DFT (r2SCAN) gives Cd5S2Se2Te (space group R3m) a unit cell volume (hexagonal axes, 30 atoms) of 858.0 Å³.